First-principles data

Within r2SCAN meta-GGA, monoclinic Ba-Mg-In compound Ba6MgIn3 (P21/m, monoclinic) is found to have a ρλ product along the least favorable axis of 81.8 ×10⁻¹⁶ Ω m². hexagonal Hf-Al compound Hf3Al (P63/mmc, hexagonal) was studied in r2SCAN meta-GGA, where its ρλ product along the least favorable axis equals 42.3 ×10⁻¹⁶ Ω m². Within r2SCAN meta-GGA, tetragonal Mg-Fe-Ir compound MgFeIr6 (P4/mmm, tetragonal) is found to have a ρλ product along the least favorable axis of 10.5 ×10⁻¹⁶ Ω m². Within r2SCAN meta-GGA, monoclinic Ca2NiN2 (calcium nickel nitride) (C2/m, monoclinic) is found to have a ρλ product along the least favorable axis of 796 ×10⁻¹⁶ Ω m².